r²SCAN run on La5ZnSn2 (No. 140) finished: mean atoms-in-molecules (AIM) charge on La = 0.98 e, mean atoms-in-molecules (AIM) charge on Zn = -1.60 e, mean atoms-in-molecules (AIM) charge on Sn = -1.65 e
r2SCAN+U run on Li2NiW2O8 (P-1) finished: mean atoms-in-molecules (AIM) charge on Li = 0.91 e, mean atoms-in-molecules (AIM) charge on Ni = 1.42 e, mean atoms-in-molecules (AIM) charge on W = 3.15 e, mean atoms-in-molecules (AIM) charge on O = -1.19 e
r²SCAN run on ScCo2Al (No. 123) finished: mean atoms-in-molecules (AIM) charge on Sc = 1.41 e, mean atoms-in-molecules (AIM) charge on Co = -1.41 e, mean atoms-in-molecules (AIM) charge on Al = 1.42 e
r2SCAN+rVV10 run on Rb2TlBr5 (No. 107) finished: mean atoms-in-molecules (AIM) charge on Rb = 0.88 e, mean atoms-in-molecules (AIM) charge on Tl = 1.08 e, mean atoms-in-molecules (AIM) charge on Br = -0.57 e